Simulation summary

Q: What does DFT (r2SCAN) give for ZrSiC$_2$ (space group R3m)?
A: The conventional cell volume (hexagonal axes) is 160.2 Å³ and the number of atoms in the cell is 12.

Q: What does DFT (r2SCAN) give for Au3Ge (space group Pmmn) (remark: doubtful: it relaxed to a cell whose proportions differ from the given one's by over 8%)?
A: The unit cell volume is 143.3 Å³ and the number of atoms in the cell is 8.

Q: What does DFT (r2SCAN) give for Ta$_4$Mo$_2$ZnGa$_3$ (space group Amm2)?
A: The volume of the conventional unit cell (20 atoms) is 317.9 Å³.

Q: What does DFT-PBEsol give for Au3PSSe3 (space group Cm)?
A: The conventional cell volume (Z = 2) is 360.3 Å³.

Q: What does DFT-PBEsol give for Sn3PbSeS3 (space group Pm-3m)?
A: The cell volume (8 atoms) is 198.9 Å³.

Task: estimate the DFT (r2SCAN) result for NaBaNb$_2$O$_6$ (space group P4/mmm).
Answer: unit cell volume (10 atoms) 130.9 Å³ and volume per atom 13.09 Å³

Q: What does DFT-PBEsol give for MgCu$_2$O$_3$ (space group Cmc2$_1$)?
A: The cell volume (24 atoms) is 274.9 Å³ and the volume per atom is 11.45 Å³.

Task: estimate the hybrid DFT (HSE06) result for Sr5CaAs4P2 (space group Amm2).
Answer: unit cell volume 702.4 Å³ and number of formula units Z 2